First-principles data

rhombohedral strontium bismuth iron oxide (SrBi2FeO6) (R3) / r2SCAN+U / volume of the unit cell (hexagonal axes, 30 atoms): 439.5 Å³
Cd3SSe2 (P-3m1) / PBEsol / volume of the unit cell (6 atoms): 128.9 Å³ / volume per atom: 21.48 Å³
cubic lithium hafnium iridium germanide (LiHfIrGe) (F-43m) / PBEsol / volume of the unit cell (16 atoms): 236.6 Å³
orthorhombic HfNbFe intermetallic (Imma) / HSE06 / volume of the unit cell: 198.2 Å³ / number of formula units Z: 4
tetragonal cesium silver carbide (CsAgC2) (P4_2/mmc) / PET-MAD-S 1.6 (machine-learned potential) / volume of the unit cell: 243.9 Å³ / number of atoms in the cell: 8
MgCoCuZn2As3 (R-3m) / r2SCAN+rVV10 / volume of the unit cell (hexagonal axes): 819.4 Å³ / number of atoms in the cell: 48
full-Heusler Co2FeIn / revTPSS / volume of the unit cell (16 atoms): 204.7 Å³ / volume per atom: 12.80 Å³
trigonal Tb2O2S (P-3m1) / PBEsol / volume of the unit cell (Z = 1): 80.34 Å³
orthorhombic barium magnesium telluride (BaMgTe2) (Pnma) / PBE / volume of the unit cell: 597.6 Å³ / number of atoms in the cell: 16
cubic perovskite KNbO3 / PW91 / volume of the unit cell: 64.66 Å³ / number of atoms in the cell: 5
tetragonal sodium scandium zirconium oxide (NaScZr2O6) (I-42m) / SevenNet-l3i5 (machine-learned potential) / volume of the unit cell: 259.9 Å³ / number of atoms in the cell: 20
orthorhombic lanthanum chromium sulfide (LaCrS3) (Pnma) / r²SCAN / volume of the unit cell (20 atoms): 396.6 Å³
vacancy-ordered double perovskite Cs2ZrCl6 / r2SCAN+rVV10 / volume of the unit cell: 1099 Å³ / number of atoms in the cell: 36 / volume per atom: 30.52 Å³
rhombohedral V2Se3Te (R3m) / rVV10 / volume of the unit cell (hexagonal axes): 399.9 Å³ / number of formula units Z: 3
MgZnTe2 (P-4m2) / LDA / volume of the unit cell: 119.0 Å³ / number of formula units Z: 1
KNaMgP (P4/nmm) / r2SCAN+rVV10 / volume of the unit cell (Z = 2): 222.5 Å³ / volume per atom: 27.81 Å³
orthorhombic Cu6SnWSe4S4 (Imm2) / PBEsol / volume of the unit cell (Z = 2): 656.9 Å³
tetragonal lanthanum ruthenium osmium silicide (LaRuOsSi2) (I-4m2) / PBEsol / volume of the unit cell: 174.4 Å³ / number of formula units Z: 2 / volume per atom: 17.44 Å³
tetragonal SiO2 (I-4) / SevenNet-l3i5 (machine-learned potential) / volume of the unit cell (24 atoms): 399.7 Å³
rhombohedral strontium lead oxide (SrPbO3) (R-3c) / r²SCAN / volume of the unit cell (hexagonal axes): 444.7 Å³ / number of atoms in the cell: 30 / volume per atom: 14.82 Å³
orthorhombic barium zirconium fluoride (Ba3ZrF10) (Cmcm) / r²SCAN / volume of the unit cell (56 atoms): 891.0 Å³
Nb2Mo2S5Se3 (P3m1) / r2SCAN+D3(BJ) / volume of the unit cell: 234.7 Å³ / number of formula units Z: 1 / volume per atom: 19.55 Å³
BaPbSe2 (P4/mmm) / PET-OMAD-S (machine-learned potential) / volume of the unit cell (4 atoms): 128.2 Å³
monoclinic SrLa3Pt intermetallic (P2_1/m) / r²SCAN / volume of the unit cell: 378.1 Å³ / number of formula units Z: 2
tetragonal sodium samarium oxide (NaSmO2) (I4_1/amd) / HSE06 / volume of the unit cell: 235.2 Å³ / number of formula units Z: 4
rhombohedral iron vanadium oxide (Fe2VO4) (R3m) / r²SCAN / volume of the unit cell (hexagonal axes, Z = 6): 441.4 Å³
trigonal SrRhO6I (P312) / MACE-MPA-0+D3(BJ) (machine-learned potential) / volume of the unit cell: 129.6 Å³ / number of formula units Z: 1 / volume per atom: 14.40 Å³
hexagonal B2NAs (P-6m2) / LDA / volume of the unit cell: 51.16 Å³ / number of atoms in the cell: 4
monoclinic magnesium cadmium zinc oxide (Mg3CdZn2O6) (Pm) / PBE / volume of the unit cell: 155.8 Å³ / number of atoms in the cell: 12
Co2B3 (P63/mmc) / WC / volume of the unit cell: 78.55 Å³ / number of atoms in the cell: 10
tetragonal CeIr2Ga2 intermetallic (I4/mmm) / PET-OMat-S (machine-learned potential) / volume of the unit cell (Z = 2): 185.0 Å³
Ir2PtAl4 (R-3m) / HSE06 / volume of the unit cell (hexagonal axes, 21 atoms): 311.8 Å³